Computed values

Cl on S's site in HfS2 [R-3m] (in the growth that favours it most) was studied in r2SCAN+rVV10 with HSE06 band edges, where its formation energy with Fermi level in mid gap equals -0.57 eV.

Within r2SCAN with HSE06 band edges, a Sc dopant on a Mg site in anti-bixbyite Mg<sub>3</sub>P<sub>2</sub> (defect formation energy minimized over growth conditions) (remark: further charges may be stable) is found to have a formation energy with Fermi level in mid gap of 0.17 eV.

An Al dopant on a Zn site in orthorhombic Mg<sub>3</sub>ZnO<sub>4</sub> [No. 47] (defect formation energy minimized over growth conditions) was studied in r2SCAN with HSE06 band edges, where its formation energy with Fermi level in mid gap equals -0.09 eV.

Within r2SCAN+rVV10 with HSE06 band edges, a Si dopant on a Ti site in rhombohedral TiS<sub>2</sub> [No. 166] (defect formation energy minimized over growth conditions) is found to have a formation energy with Fermi level in mid gap of 0.89 eV.